Simulation summary

formula; symmetry; method; unit-cell volume (8 atoms) [Å³]
Cd1 S2 Se2 Zn3; P3m1, no. 156; DFT-PBE; 185.5